Calculated properties

crystal & space group & theory & result \\
\hline
Na$_{2}$Cu(CO$_{3}$)(SO$_{4}$) & P2$_{1}$/m, monoclinic & HSE & sizes of the largest moments within atomic spheres (Cu) 0.71 μB \\
SrAuF$_{6}$ & C2/m, monoclinic & HSE & sizes of the largest moments within atomic spheres (Au) 0.42 μB; sizes of the largest moments within atomic spheres (F) 0.13 μB \\
RbCaRu$_{2}$O$_{8}$ & P-3m1, trigonal & HSE & sizes of the largest moments within atomic spheres (Ru) 0.61 μB; sizes of the largest moments within atomic spheres (O) 0.16 μB \\
MgIn(BO3)2 & R-3 & HSE & sizes of the largest moments within atomic spheres (O) 0.12 μB \\
CsBaZnF6 & Imma & HSE & sizes of the largest moments within atomic spheres (Zn) 0.31 μB; sizes of the largest moments within atomic spheres (F) 0.17 μB \\
spiroffite-type Co$_{2}$Te$_{3}$O$_{8}$ & - & HSE & sizes of the largest moments within atomic spheres (Co) 2.60 μB \\
C$_{12}$H$_{14}$Cl$_{4}$CuF$_{2}$N$_{2}$ & P2$_{1}$/c, monoclinic & HSE & sizes of the largest moments within atomic spheres (Cu) 0.66 μB \\
ZnCr$_{2}$VO$_{6}$ & P1, triclinic & HSE & sizes of the largest moments within atomic spheres (Cr) 2.46 μB; sizes of the largest moments within atomic spheres (V) 0.81 μB \\
Mg$_{4}$VN$_{4}$ & P-1, triclinic & HSE & sizes of the largest moments within atomic spheres (V) 0.67 μB \\
KNaRu$_{2}$O$_{8}$ & C2/m, monoclinic & HSE & sizes of the largest moments within atomic spheres (Ru) 0.39 μB; sizes of the largest moments within atomic spheres (O) 0.12 μB \\
Cs$_{2}$PbV$_{3}$F$_{12}$ & C2/m, monoclinic & HSE & sizes of the largest moments within atomic spheres (V) 2.18 μB \\
TaMo$_{2}$Te$_{6}$ & C2/m, monoclinic & HSE & sizes of the largest moments within atomic spheres (Mo) 0.53 μB \\
elpasolite Cs$_{2}$NaMoCl$_{6}$ & - & HSE & sizes of the largest moments within atomic spheres (Mo) 2.11 μB \\
CsRbV$_{2}$Cl$_{8}$ & R-3, rhombohedral & HSE & sizes of the largest moments within atomic spheres (V) 1.66 μB \\
CsCo$_{2}$InCl$_{8}$ & R-3, rhombohedral & HSE & sizes of the largest moments within atomic spheres (Co) 2.57 μB \\
La$_{2}$Tc$_{2}$O$_{9}$ & P-1, triclinic & HSE & sizes of the largest moments within atomic spheres (Tc) 0.60 μB \\
K$_{2}$Co$_{3}$AcF$_{12}$ & R-3, rhombohedral & HSE & sizes of the largest moments within atomic spheres (Co) 2.86 μB \\
InMo$_{4}$O$_{6}$ & P4/mbm, tetragonal & HSE & sizes of the largest moments within atomic spheres (Mo) 1.09 μB \\
CeOF & P4/nmm & HSE & sizes of the largest moments within atomic spheres (Ce) 0.94 μB \\
CaIrO$_{3}$ & R-3c, rhombohedral & HSE & sizes of the largest moments within atomic spheres (Ir) 0.48 μB; sizes of the largest moments within atomic spheres (O) 0.11 μB \\
CaCrP$_{4}$O$_{12}$ & C2/c, monoclinic & HSE & sizes of the largest moments within atomic spheres (Cr) 3.15 μB \\
BaCuPo2O7 & No. 40 & HSE & sizes of the largest moments within atomic spheres (Cu) 0.73 μB \\
Li$_{2}$UPuF$_{8}$ & I-4, tetragonal & HSE & sizes of the largest moments within atomic spheres (Pu) 4.47 μB; sizes of the largest moments within atomic spheres (U) 2.52 μB \\
MnIn$_{2}$F$_{4}$ & I4/mmm, tetragonal & HSE & sizes of the largest moments within atomic spheres (Mn) 4.25 μB \\